| Crystal | Space group | Theory | Result |
|---|---|---|---|
| Rb2BaZnF6 | P21 | r2SCAN | unit-cell volume (Z = 2) 362.8 Å³; volume per atom 18.14 Å³ |
| C15 V2Ta | No. 227 | vdW-DF2 | conventional cell volume 380.9 Å³; number of formula units Z 8 |
| Rh2NiFe | No. 139 | r2SCAN | volume of the conventional unit cell 101.6 Å³; number of atoms in the cell 8; volume per atom 12.70 Å³ |
| HgCs2Br | No. 63 | r2SCAN+rVV10 | conventional cell volume (Z = 4) 769.4 Å³ |
| beta-MnNi | - | LDA | unit cell volume 22.76 Å³; number of atoms in the cell 2; volume per atom 11.38 Å³ |
| cubic perovskite PbSnO3 | Pm-3m | PBE | unit cell volume (Z = 1) 71.49 Å³; volume per atom 14.30 Å³ |
| manganese thiochromite | No. 186 | r2SCAN | unit-cell volume 504.3 Å³; number of atoms in the cell 28; volume per atom 18.01 Å³ |
| AlAgPt2Li4 | No. 166 | PBEsol | conventional cell volume (hexagonal axes) 315.0 Å³; number of atoms in the cell 24; volume per atom 13.13 Å³ |
| TaHf7 | No. 229 | SevenNet-0 (machine-learned potential) | unit cell volume 343.8 Å³; number of atoms in the cell 16 |
| Sn2Co4LuLa3 | No. 38 | PET-OMat-S (machine-learned potential) | conventional cell volume 431.4 Å³; number of atoms in the cell 20; volume per atom 21.57 Å³ |
| In2Pd9Nb | No. 123 | r2SCAN | cell volume V (12 atoms) 188.8 Å³ |
| InLaTe | No. 129 | PBEsol | volume of the conventional unit cell (Z = 2) 177.7 Å³; volume per atom 29.62 Å³ |
| niobium(II) sulfide | No. 109 | r2SCAN | unit-cell volume 125.0 Å³; number of atoms in the cell 8; volume per atom 15.62 Å³ |
| In2Mg | No. 139 | optB86b-vdW | unit-cell volume 144.6 Å³; number of formula units Z 2 |
| Ru2BiNaO6 | No. 99 | PBE | conventional cell volume (10 atoms) 125.9 Å³ |
| AlPdO2 | No. 166 | PBEsol | volume of the unit cell (hexagonal axes, 12 atoms) 123.7 Å³ |